Task: estimate the r²SCAN result for monoclinic Na5GeAs3 (P21/c, monoclinic).
Answer: C46 0.7 GPa

Task: estimate the r²SCAN result for cubic In3(PO4)2 (I-43d, cubic).
Answer: C11 135 GPa, C12 54.9 GPa and C44 19.3 GPa

Q: What does r²SCAN give for tetragonal CaGeSe2 (P4/mmm, tetragonal)?
A: The C11 is 107 GPa, the C12 is 45.9 GPa, the C13 is 17.9 GPa, the C33 is 133 GPa, the C44 is 22.5 GPa and the C66 is 61.1 GPa.

Task: estimate the r²SCAN result for orthorhombic KCaAsO4 (Cmcm, orthorhombic).
Answer: C44 39.6 GPa, C55 26.5 GPa and C66 36.0 GPa